compound, symmetry, functional, result
Y2ScGa3O9, "P63cm, #185", HSE06, unit cell volume 352.8 Å³; number of atoms in the cell 30
FeGa, "Pm-3m, #221", HSE06, unit cell volume 27.70 Å³; number of formula units Z 1; volume per atom 13.85 Å³
TiMoGe2, "P-6m2, #187", WC, unit cell volume 62.50 Å³; number of atoms in the cell 4
KY(TeO3)2, "Pnma, #62", r2SCAN, unit cell volume (40 atoms) 704.4 Å³
TiB, "Pnma, #62", AM05, unit cell volume (Z = 4) 82.96 Å³
Ti2ZrC3, I4/mmm, PBEsol, unit cell volume (12 atoms) 131.4 Å³
GaAlSb2, P3m1, WC, unit cell volume (4 atoms) 117.5 Å³
Ti6O, P-31m, PET-OMat-S (machine-learned potential), unit cell volume 107.6 Å³; number of formula units Z 1; volume per atom 15.38 Å³
Li2Ga2S3Te, "C2, #5", PBEsol+D3(BJ), unit cell volume 339.2 Å³; number of formula units Z 2; volume per atom 21.20 Å³
KW3Te3, R-3, r²SCAN+rVV10, "unit cell volume (hexagonal axes, 42 atoms) 1118 Å³"
Mg2CdZnO4, "P4/mmm, #123", PBEsol, unit cell volume (8 atoms) 85.30 Å³
SrMg2O3, "Immm, #71", PBEsol, unit cell volume (12 atoms) 145.8 Å³; volume per atom 12.15 Å³
MoO3-II, P21/m, LDA, unit cell volume 94.79 Å³; number of formula units Z 2
Mn3Co, "Pm-3m, #221", PET-OMat-S (machine-learned potential), unit cell volume (Z = 1) 44.59 Å³
TeI, "C2/m, #12", r²SCAN+rVV10, unit cell volume (16 atoms) 643.5 Å³
Co, "Fm-3m, #225", SCAN, unit cell volume (4 atoms) 43.30 Å³
NiFe2O4, "R3m, #160", r²SCAN+U, unit cell volume (hexagonal axes) 445.2 Å³; number of atoms in the cell 42; volume per atom 10.60 Å³
Li2UNpN4, I-4m2, r2SCAN, unit cell volume 210.9 Å³; number of atoms in the cell 16
RhRu2Ag, "P3m1, #156", PW91, unit cell volume 59.28 Å³; number of atoms in the cell 4
Sn2Ge9Si, P3m1, HSE06, unit cell volume 295.4 Å³; number of formula units Z 1
LaIrSi, "P213, #198", PBE, unit cell volume (12 atoms) 265.8 Å³
ZrTa5C6, P-3m1, r2SCAN, unit cell volume (12 atoms) 136.7 Å³
SrNiCu2, "R3m, #160", r2SCAN, unit cell volume (hexagonal axes) 228.6 Å³; number of atoms in the cell 12
Ba4Tl3InBi2As2, "Cm, #8", r2SCAN, unit cell volume (Z = 2) 894.1 Å³; volume per atom 37.26 Å³